Simulation summary

| Compound | Symmetry | Method | E$_f$ [eV atom⁻¹] |
|---|---|---|---|
| MnGaF6 | P2/m | r2SCAN+U | -2.8 |